DFT results

CdSnO<sub>3</sub> (R32)
functional: DFT (LDA)
volume of the unit cell (hexagonal axes, Z = 6): 379.3 Å³

CaS<sub>2</sub> (I4/mcm)
functional: DFT (PBEsol)
unit cell volume: 241.7 Å³
number of atoms in the cell: 12
volume per atom: 20.14 Å³

Rb<sub>2</sub>AgFeCl<sub>6</sub> (C2/m)
functional: r²SCAN+U+rVV10
cell volume (20 atoms): 510.8 Å³
volume per atom: 25.54 Å³

MgHf<sub>2</sub>Ni<sub>4</sub>Al (P-3m1)
functional: DFT (PBEsol)
cell volume V: 115.0 Å³
number of formula units Z: 1

TaNi (P4/nmm)
functional: HSE12s
cell volume: 56.60 Å³
number of formula units Z: 2

AlBN2 (P-4m2)
functional: DFT (PBEsol)
cell volume (8 atoms): 64.14 Å³
volume per atom: 8.018 Å³

La<sub>4</sub>BiSb<sub>2</sub> (I-42d)
functional: r²SCAN+rVV10
unit-cell volume (28 atoms): 923.7 Å³
volume per atom: 32.99 Å³

Pd3Au (Pmm2)
functional: DFT (r2SCAN)
unit cell volume: 62.54 Å³
number of formula units Z: 1
volume per atom: 15.63 Å³